First-principles data

Within r²SCAN+rVV10, PSe (space group #12) is found to have an energy above hull of 76 meV/atom, a cohesive energy of 3.13 eV/atom and a density of 3.33 g/cm³. Tc3Pd (space group P63/mmc) was studied in r2SCAN, where its bulk modulus equals 275 GPa.